DFT results

## Ti$_2$VC$_2$ (titanium vanadium carbide) in R-3m
MS1 results
unit cell volume (hexagonal axes, Z = 3): 171.0 Å³
volume per atom: 11.40 Å³

## SnGe$_2$O$_5$ in P-1
r2SCAN+rVV10 results
unit cell volume: 185.1 Å³
number of atoms in the cell: 16

## UGe$_3$ (uranium germanide) in Pm-3m
PET-MAD-S 1.6 (machine-learned potential) results
unit cell volume: 72.62 Å³
number of atoms in the cell: 4
volume per atom: 18.16 Å³

## Pr$_2$MnN$_3$ (praseodymium manganese nitride) in Immm
r2SCAN+rVV10 results
unit cell volume: 175.4 Å³
number of atoms in the cell: 12

## tetragonal strontium tungsten oxide
LDA results
unit cell volume (24 atoms): 333.6 Å³
volume per atom: 13.90 Å³

## CaCu9Al4 in I4/mcm
r²SCAN results
unit cell volume: 790.2 Å³
number of atoms in the cell: 56

## Sc$_3$Ru$_3$Ga$_2$B (scandium ruthenium gallium boride) in P-62m
r²SCAN results
unit cell volume (9 atoms): 134.8 Å³

## intermetallic ZrRuAl in Cmcm
r²SCAN results
unit cell volume: 205.7 Å³
number of atoms in the cell: 12

## Ni3Cd in I4/mmm
SevenNet-l3i5 (machine-learned potential) results
unit cell volume: 207.7 Å³
number of formula units Z: 4

## barium tin tetrafluoride in P4/nmm
r2SCAN+D3(BJ) results
unit cell volume: 203.4 Å³
number of formula units Z: 2

## SnGeS$_2$ in Cm
SevenNet-l3i5 (machine-learned potential) results
remark: doubtful: it relaxed to a cell whose proportions differ from the given one's by over 8%
unit cell volume: 193.0 Å³
number of formula units Z: 2
volume per atom: 24.13 Å³

## calcium dioxide in C2/c
r²SCAN results
unit cell volume: 147.7 Å³
number of atoms in the cell: 12
volume per atom: 12.31 Å³

## RbCdHfF$_7$ (rubidium cadmium hafnium fluoride) in Cmcm
r²SCAN results
unit cell volume: 640.4 Å³
number of atoms in the cell: 40

## chalcopyrite cadmium silicon diarsenide
SevenNet-l3i5 (machine-learned potential) results
unit cell volume: 397.6 Å³
number of formula units Z: 4

## ScInO$_2$ClBr in Pmm2
HSE06+D3(BJ) results
unit cell volume (6 atoms): 116.0 Å³

## Pa3Ni6Ga5 in Immm
r²SCAN results
unit cell volume: 431.2 Å³
number of atoms in the cell: 28